Computed values

rhombohedral Ga$_3$CuRh$_4$ (R-3m, No. 166)
functional: r²SCAN
shear modulus: 87.7 GPa
modulus of elasticity in tension: 231 GPa
Poisson's ratio: 0.32
calculated density: 10.7 g cm⁻³
bulk modulus: 213 GPa
universal anisotropy factor A$_U$: 0.30

cubic P$_2$SeO$_7$ (Pa-3, No. 205)
functional: r²SCAN
remark: has imaginary modes; without LO-TO splitting
highest Γ-point phonon frequency: 1230 cm^-1

rhombohedral Li$_5$NCl$_2$ (R-3m, No. 166)
functional: r²SCAN
effective mass of conduction electrons within the a–b plane: 0.53 mₑ
m$_e$* along c: 0.40 mₑ

Mg3Si2O5(OH)4 (P31m)
functional: r2SCAN and r2SCAN+rVV10
remark: signs depend on the cell's orientation
r33 (electronic contribution): 0.65 pm/V
r13 (electronic contribution): 0.03 pm/V
r11 (electronic contribution): 0.13 pm/V
r51 (electronic contribution): 0.03 pm/V

tetragonal VN (I4$_1$md, No. 109), holes
functional: HSE06 + spin-orbit coupling
thermoelectric power at room temperature and a carrier density of 1e+18 cm⁻³: 370 μV/K
thermoelectric power at room temperature and a carrier density of 1e+19 cm⁻³: 194 μV/K
thermoelectric power at room temperature and a carrier density of 1e+20 cm⁻³: 79 μV/K
thermoelectric power at room temperature and a carrier density of 1e+21 cm⁻³: 24 μV/K

orthorhombic Fe$_4$Sc$_3$Ge$_4$ (Immm, No. 71)
functional: Meep, on r2SCAN
extinction ratio of the wire grid at 365 nm: 28.3 dB
wire grid polarizer transmission (365 nm): 65 %

hexagonal Ga$_2$La (P6/mmm, No. 191), -3.6% biaxial strain in the (11-20) plane
functional: AM05
remark: without LO-TO splitting
highest Γ-point phonon frequency: 267 cm^-1

tetragonal Cu$_2$Co$_2$Ti$_3$Sb$_4$(114) surface (P-4m2, No. 115), no spin
functional: r²SCAN
E$_{surf}$: 1.46 J/m^2

cubic RuNbAs (F-43m, No. 216)
functional: r²SCAN
calculated density: 8.532 g cm⁻³
average nearest-neighbor distance: 2.571 Å
unit cell dimension a: 5.938 Å
average distance from the Nb site to its 4 nearest neighbors: 2.571 Å

tetragonal AlPd$_5$ (P4/mmm, No. 123)
functional: PBEsol
calculated density: 10.79 g cm⁻³
average nearest-neighbor distance: 2.644 Å
unit cell dimension a: 2.807 Å
c-axis length: 10.92 Å
average distance from the Pd site to its 12 nearest neighbors: 2.752 Å

CaCu5-type LaNi5 (P6/mmm)
functional: r²SCAN
smallest nickel–nickel separation d$_{min}$: 2.43 Å
first-neighbor distance r(La–Ni): 2.86 Å

alpha-Ta$_5$Si$_3$ (I4/mcm, No. 140), at 600 K
functional: r²SCAN
remark: metallic, and in good metals electrons carry most of the heat; by r2SCAN, their part is 9.9 W/(m K) at 300 K; the lattice part leaves out scattering by electrons, so may be too high
lattice thermal conductivity: 5.9 W m-1 K-1
isotopically pure lattice thermal conductivity: 6.0 W m-1 K-1
lattice thermal conductivity including grain-boundary scattering (100 nm grains): 4.0 W m-1 K-1
lattice thermal diffusivity α$_L$: 2.3 mm²/s
isochoric volumetric heat capacity: 2.55 MJ/(m³ K)
anharmonic phonon linewidth as a percentage of phonon frequency (weighted by heat capacity): 1.5